Computed values

r2SCAN meta-GGA run on ordered LaSn0.25Ge0.75 (Cm), -3% biaxial strain in the (010) plane finished: maximum first-shell Sn–neighbour separation r_max = 2.864 Å, perpendicular strain ε⊥ along the (010) normal = 2.424 %